compound & symmetry & method & result \\
\hline
GdSb5O12 & R-3m, no. 166 & r2SCAN & conduction-band density-of-states effective mass 13 m₀; effective conduction band density of states (300 K) 1.2e+21 cm⁻³; energy offset of the next same-spin conduction band 0.00 eV; ΔE from CBM to opposite-spin CBM 0.10 eV; m_h 2.0 m₀; m_dh* 6.0 m₀ \\
K3Tm3NpS8 & R-3m, no. 166 & r2SCAN+rVV10 & conduction-band density-of-states effective mass 7.5 m₀; effective conduction band density of states (300 K) 5.2e+20 cm⁻³; energy offset of the next same-spin conduction band 0.04 eV; m_h 9.3 m₀; m_dh* 6.7 m₀; hole effective density of states (Nv) at 300 K 4.4e+20 cm⁻³ \\
Cs3GdSb2O6 & P-3m1, no. 164 & r2SCAN & conduction-band density-of-states effective mass 2.8 m₀; effective conduction band density of states (300 K) 1.2e+20 cm⁻³; energy offset of the next same-spin conduction band 0.00 eV; ΔE from CBM to opposite-spin CBM 0.03 eV; m_h 1.1 m₀; m_dh* 0.69 m₀ \\